DFT results

compound & space group & system & functional & surface electron affinity χ [eV] \\
\hline
(1 1 -1) Rb4P2S6·6H2O surface & P2_1/c & top layer 4 H (out of RbS2H4), then O, O (out of RbO), Rb, Rb (out of RbO), RbS2 (out of RbS2H4) and H, from the bulk band edges & HSE06 & 0.28 \\
(1 0 0) ordered In0.25Al0.75As surface & P-43m & top layer Al (out of InAl), then 2 As, from the bulk band edges & r²SCAN & 4.09 \\
(01-12) Cr2SrRb2O8 surface & R-3m & top layer O, then Rb, from the bulk band edges & HSE06 & 3.33 \\
CdSbO2F & P2_1/m & 2D form, 1L & r2SCAN+D3(BJ) & 3.50 \\